Calculated properties

| Crystal | Space group | System | Theory | Remark | Result |
|---|---|---|---|---|---|
| K2BaCaCl6 | P21/c | - | r2SCAN+rVV10 | - | electrons per atom (filled shells, K 3p) 6.0; band centre from the valence band top (filled shells, K 3p) -10.98 eV; electrons per atom (filled shells, Ba 5p) 6.0; band centre from the valence band top (filled shells, Ba 5p) -10.10 eV; electrons per atom (filled shells, Cl 3p) 5.8; band centre from the valence band top (filled shells, Cl 3p) -0.73 eV |
| Sr₄Mn₃O₁₀ | Cmce | - | r2SCAN+U shifted to the HSE06 gap | - | onset of direct absorption at 1 per μm 3.79 eV; calculated onset above band gap 0.00 eV; onset of direct absorption at 10 per μm 3.86 eV; direct absorption at 589 nm 0.00 per μm; efficiency of an ideal solar cell 0.5 μm thick by direct absorption 0.3 % |
| stannite Cu₂HgSnS₄ | - | (101) slab, terminated by a half-occupied layer of Hg, with S beneath | r²SCAN | - | mean surface energy 0.44 J/m²; mean tensile surface stress averaged over directions -0.2 N/m |
| CaMnNiP₂ | I4̄m2 | - | r²SCAN | - | resistivity times mean free path along worst axis 24.7 ×10⁻¹⁶ Ω m²; spin polarisation of current 73 % |
| boron monoselenide (BSe) | R3̄m | - | PBEsol on HSE06 bands + SOC | doubtful | hole mobility at 300 K (mean over directions) 313.1 cm²/(V s); hole mobility at 300 K (along c) 561.5 cm²/(V s); hole mobility at 300 K (normal to the strained plane) 561.5 cm²/(V s) |
| Ag₂CuO₄ | P2₁/c | - | HSE06, on the structure from r2SCAN+U, of the electrons alone, at long wavelengths | - | refractive index 2.906; birefringence 0.799 |
| HfNbMnFe | P4mm | - | r²SCAN | - | mean field temperature 408 K; Curie Weiss temperature 356 K |
| cubic boron arsenide | F4̄3m | vacancy-C pair (VB–CAs) | HSE | - | transition level above valence band (0/-1) 0.59 eV; transition level below conduction band (0/-1) 1.23 eV; transition level above valence band (-1/-2) 1.11 eV; transition level below conduction band (-1/-2) 0.71 eV; transition level above valence band (-2/-3) 1.55 eV; transition level below conduction band (-2/-3) 0.28 eV |
| Zn₁₂SiGe₅O₂₄ | P1 | - | rigid-ion Morse (force field) | doubtful: the cell isn't fully relaxed | bulk modulus 127 GPa |
| CuGa₃As₂Te₂ | P4̄m2 | - | r2SCAN + SOC | The undoped crystal's own electrons and holes change the coefficient by 10 μV/K or more up to 10¹⁹ per cm³ at 600 K and up to 10¹⁹ at 900 K, and the second set's often at heavier doping and lower temperature too. Those values, of which some even have their sign reversed, hang on the gap, and on giving electrons and holes the same relaxation time. r2SCAN usually makes a gap too narrow. HSE06 gives these bands a gap of 0.80 eV | undoped carriers of each sign (300 K) 5.5e+15 per cm³; undoped carriers of each sign (600 K) 6.3e+17 per cm³; undoped carriers of each sign (900 K) 4.8e+18 per cm³ |
| K2TiBr2Cl4 | I4/mmm | - | HSE | - | calculated least direct gap 2.97 eV; calculated band gap with spin-orbit coupling 2.84 eV; calculated least direct gap with spin-orbit coupling 2.84 eV |
| C15H10MnO7 | C2/c | - | r2SCAN+rVV10 | - | volume 10 Å³ per atom |